K4H3F (Pm-3m) by r²SCAN => mean Bader charge (K) 0.80 e, mean Bader charge (H) -0.77 e, mean Bader charge (F) -0.89 e
BaMgAsF (P4/nmm, tetragonal), substitutional Li impurity at the Mg site (Li<sub>Mg</sub>) by r2SCAN with HSE06 band edges => transition level above valence band (0/-1) 0.09 eV, transition level below conduction band (0/-1) 2.11 eV